Calculated properties

B₅P₂AsBiSb (P1, no. 1) by PBEsol+D3(BJ) => conventional cell volume 142.2 Å³, number of formula units Z 1
Heusler SnPd₂Hf by GGA-PBEsol => conventional cell volume (16 atoms) 277.3 Å³
Sc₂YGe (P2₁/c, no. 14) by r²SCAN => conventional cell volume (80 atoms) 1894 Å³, volume per atom 23.68 Å³
Nb₂SC (Imm2, no. 44) by SevenNet-0 (machine-learned potential) => conventional cell volume (8 atoms) 113.4 Å³